AgCuAl (P-6m2); SevenNet-0 (machine-learned potential); unit cell volume (3 atoms): 45.42 Å³; volume per atom: 15.14 Å³
SnTiO3 (Imma); r2SCAN; unit cell volume (20 atoms): 241.4 Å³; volume per atom: 12.07 Å³